Calculated properties

BLYP gives RbMgP [P4/nmm] a unit-cell volume of 175.6 Å³ and a number of atoms in the cell of 6.

MS1 gives In3Al2N5 [R-3m] a unit-cell volume (hexagonal axes) of 327.8 Å³ and a number of formula units Z of 3.

rVV10 predicts that VMnSe5 [P21/m] has a unit-cell volume (14 atoms) of 304.7 Å³.

DFT (PBEsol) gives TiO2-II [Pbcn] a unit-cell volume of 122.0 Å³ and a number of atoms in the cell of 12.

DFT (PBEsol) predicts that In3PAs2 [P63mc] has a unit-cell volume (Z = 2) of 327.0 Å³.

HSE06 hybrid DFT predicts that Ca4(CN2)N2 [Pnma] has a unit-cell volume of 566.3 Å³ and a number of formula units Z of 4.

DFT (PBEsol) predicts that Cs2YBiS4 [P2/m] has a unit-cell volume (Z = 1) of 230.8 Å³.

GFN1-xTB (tight binding) gives Bi3SbTe6 [R3m] a unit-cell volume (hexagonal axes) of 905.6 Å³ and a number of atoms in the cell of 30.